Simulation summary

Compound & Symmetry & Method & Result \\
\hline
triclinic C$_{15}$H$_9$ClO$_2$ & P-1, No. 2 & r2SCAN+rVV10 & electron DOS effective mass 6.6 m_0; conduction-band effective DOS at 300 K 4.2e+20 per cm³; splitting between the lowest and second-lowest conduction bands 0.03 eV; hole mass 10 m_0; hole density-of-states effective mass 9.7 m_0; effective density of states for holes at T = 300 K 7.6e+20 per cm³ \\
Rb2PuI6 & P-1 & r2SCAN+rVV10 & electron DOS effective mass 7.1 m_0; conduction-band effective DOS at 300 K 4.7e+20 per cm³; energy offset of the next same-spin conduction band 0.12 eV; hole mass 1.9 m_0; hole density-of-states effective mass 5.5 m_0; effective density of states for holes at T = 300 K 3.2e+20 per cm³ \\
monoclinic AgPdF$_6$ & Cc, No. 9 & r2SCAN & electron DOS effective mass 12 m_0; conduction-band effective DOS at 300 K 1.1e+21 per cm³; energy offset of the next same-spin conduction band 0.00 eV; energy offset to the CBM of the other spin channel 1.24 eV; hole mass 14 m_0; hole density-of-states effective mass 10 m_0 \\
Rb3KOs2O8 & P-3m1 & r2SCAN & electron DOS effective mass 8.8 m_0; conduction-band effective DOS at 300 K 6.6e+20 per cm³; energy offset of the next same-spin conduction band 0.01 eV; hole mass 22 m_0; hole density-of-states effective mass 15 m_0; effective density of states for holes at T = 300 K 1.4e+21 per cm³ \\
M2-phase VO$_2$ & - & r2SCAN+U & electron DOS effective mass 0.78 m_0; conduction-band effective DOS at 300 K 1.7e+19 per cm³; energy offset of the next same-spin conduction band 0.08 eV; energy offset to the CBM of the other spin channel 0.93 eV; hole mass 3.0 m_0; hole density-of-states effective mass 4.7 m_0 \\
triclinic C$_{11}$H$_{18}$N$_2$O$_2$ & P-1, No. 2 & r2SCAN+rVV10 & electron DOS effective mass 13 m_0; conduction-band effective DOS at 300 K 1.2e+21 per cm³; splitting between the lowest and second-lowest conduction bands 0.03 eV; hole mass 7.0 m_0; hole density-of-states effective mass 9.1 m_0; effective density of states for holes at T = 300 K 6.9e+20 per cm³ \\
Y2Zr2O7 & Fd-3m & r2SCAN & electron DOS effective mass 0.78 m_0; conduction-band effective DOS at 300 K 1.7e+19 per cm³; splitting between the lowest and second-lowest conduction bands 1.73 eV; hole mass 1.5 m_0; hole density-of-states effective mass 6.2 m_0; effective density of states for holes at T = 300 K 3.9e+20 per cm³ \\
tetragonal C$_9$H$_{20}$Br$_5$N & I-4, No. 82 & r2SCAN+rVV10 & electron DOS effective mass 0.93 m_0; conduction-band effective DOS at 300 K 2.3e+19 per cm³; splitting between the lowest and second-lowest conduction bands 2.24 eV; hole mass 3.0 m_0; hole density-of-states effective mass 7.5 m_0; effective density of states for holes at T = 300 K 5.1e+20 per cm³ \\
orthorhombic Ag$_3$AsSe$_4$ & Pmn2$_1$, No. 31 & r2SCAN+rVV10 & electron DOS effective mass 0.15 m_0; conduction-band effective DOS at 300 K 1.4e+18 per cm³; splitting between the lowest and second-lowest conduction bands 0.55 eV; hole mass 1.1 m_0; hole density-of-states effective mass 2.4 m_0; effective density of states for holes at T = 300 K 9.4e+19 per cm³ \\
triclinic Y$_4$Zr$_3$O$_{12}$ & P-1, No. 2 & r2SCAN & electron DOS effective mass 2.1 m_0; conduction-band effective DOS at 300 K 7.6e+19 per cm³; splitting between the lowest and second-lowest conduction bands 0.37 eV; hole mass 3.5 m_0; hole density-of-states effective mass 5.8 m_0; effective density of states for holes at T = 300 K 3.5e+20 per cm³ \\
triclinic C$_{22}$H$_{16}$N$_2$O$_{12}$ & P-1, No. 2 & r2SCAN+rVV10 & electron DOS effective mass 3.5 m_0; conduction-band effective DOS at 300 K 1.6e+20 per cm³; splitting between the lowest and second-lowest conduction bands 0.15 eV; hole mass 22 m_0; hole density-of-states effective mass 11 m_0; effective density of states for holes at T = 300 K 9.3e+20 per cm³ \\
trigonal SrPd(PO$_4$)$_2$ & P-3, No. 147 & r2SCAN & electron DOS effective mass 39 m_0; conduction-band effective DOS at 300 K 6.1e+21 per cm³; splitting between the lowest and second-lowest conduction bands 0.00 eV; hole mass 3.4 m_0; hole density-of-states effective mass 5.6 m_0; effective density of states for holes at T = 300 K 3.4e+20 per cm³ \\